Calculations on FrTlS2O8 (R-3, #148) with r2SCAN meta-GGA yield an electron eff. mass (ab plane) of 1.5 m_e and an electron effective mass along c of 2.5 m_e.

Calculations on C12H16MgO8 (P21/c) with r2SCAN+rVV10 yield an electron effective mass along c of 4.7 m_e and a me*[010] of 8.9 m_e.

Calculations on CrFeLi2O4 (P-1, #2) with r2SCAN+U yield an electron effective mass me* at 10° to [111] of 8.8 m_e, an electron eff. mass (26° off the (100) normal) of 19 m_e and an electron effective mass me* at 9° to [01−1] of 24 m_e.

With r2SCAN meta-GGA, we obtain for Bi2Sr4O9 (P21/c, #14) a me*[010] of 0.62 m_e, an electron effective mass along a of 1.3 m_e and an electron effective mass perpendicular to the ab plane of 1.9 m_e.

With r2SCAN meta-GGA, we obtain for PdAg2F5 (Immm, #71) a me*[010] of 1.9 m_e.

With r2SCAN+rVV10, we obtain for C10H18Al2N2O12 (C2, #5) an electron eff. mass (14° off the (100) normal) of 4.4 m_e, a me*[010] of 4.8 m_e and a me* at 14° from c of 6.4 m_e.

With r2SCAN+rVV10, we obtain for C14H38N4NiO10 (P-1, #2) an electron effective mass along a direction 8° from [100] of 41 m_e.

With r2SCAN+rVV10, we obtain for AgCmTe2 (P-421m, #113) an electron eff. mass (ab plane) of 0.56 m_e and an electron effective mass along c of 0.65 m_e.

Calculations on V2ThCdO8 (I-4m2, #119) with r2SCAN meta-GGA yield an electron eff. mass (ab plane) of 1.6 m_e and an electron effective mass along c of 1.6 m_e.

Calculations on Sr2LaTaN4 (Pmn21) with r2SCAN meta-GGA yield an electron effective mass along c of 0.68 m_e, a me*[010] of 1.1 m_e and an electron effective mass along a of 1.5 m_e.

Calculations on Zn2(SO3)(SO4) (P-1) with r2SCAN meta-GGA yield an electron effective mass me* at 21° to [1−1−1] of 0.51 m_e, an electron effective mass me* at 12° to [101] of 0.70 m_e and an electron effective mass me* at 30° to [110] of 2.0 m_e.

Calculations on Rb2Na2SiO4 (Pbca) with r2SCAN meta-GGA yield an electron effective mass along a of 0.47 m_e, an electron effective mass along c of 0.48 m_e and a me*[010] of 0.50 m_e.

With r2SCAN+rVV10, we obtain for Sn2Se3S (P-1, #2) an electron effective mass me* at 4° to [01−1] of 0.30 m_e, an electron effective mass me* at 6° to [011] of 0.34 m_e and an electron eff. mass (6° off the (100) normal) of 0.50 m_e.

Calculations on AuLaS2 (P21/m, #11) with r2SCAN+rVV10 yield an electron effective mass me* at 2° to [101] of 0.39 m_e, an electron eff. mass (29° off the (100) normal) of 0.46 m_e and a me*[010] of 0.69 m_e.

With r2SCAN+rVV10, we obtain for KPbBr3 (R3c) an electron eff. mass (ab plane) of 1.0 m_e and an electron effective mass along c of 0.71 m_e.

With r2SCAN+U, we obtain for Bi2CoTiO6 (P21/c) a me* at 4° from c of 0.80 m_e, a me*[010] of 1.1 m_e and an electron eff. mass (4° off the (100) normal) of 2.2 m_e.

With r2SCAN+U, we obtain for FrUI6 (C2) a me*[010] of 8.3 m_e, a me* at 4° from the ab-plane normal of 16 m_e and an electron effective mass along a direction 4° from [100] of 32 m_e.

Calculations on Mn2Na2Se3 (C2/c, #15) with r2SCAN meta-GGA yield a me*[010] of 1.2 m_e, a me* at 19° from the ab-plane normal of 1.7 m_e and an electron effective mass along a direction 19° from [100] of 2.9 m_e.

Calculations on MnNaBrCl2 (Cmcm, #63) with r2SCAN+U yield an electron effective mass along a of 0.75 m_e and a me*[010] of 5.3 m_e.

Calculations on MnAu2(CN)8·8H2O (P-1, #2) with r2SCAN+rVV10 yield an effective mass of electrons at an angle of 10° to the crystallographic b axis of 1.4 m_e, an electron eff. mass (13° off the (100) normal) of 3.9 m_e and a me* at 6° from the ab-plane normal of 23 m_e.

Calculations on ilmenite-type MnZnO3 with r2SCAN+U yield an electron eff. mass (ab plane) of 2.8 m_e and an electron effective mass along c of 1.7 m_e.

With r2SCAN+rVV10, we obtain for CuAsO4 (C2/m, #12) a me*[010] of 2.4 m_e, a me* at 8° from c of 2.6 m_e and an electron eff. mass (8° off the (100) normal) of 21 m_e.

With r2SCAN meta-GGA, we obtain for ScAgS2 (R-3m, #166) an electron eff. mass (ab plane) of 0.96 m_e and an electron effective mass along c of 0.27 m_e.

Calculations on Sc2SmNa3Te6 (C2/m, #12) with r2SCAN+rVV10 yield a me*[010] of 0.51 m_e, an electron effective mass along a direction 3° from [100] of 0.52 m_e and a me* at 3° from the ab-plane normal of 0.89 m_e.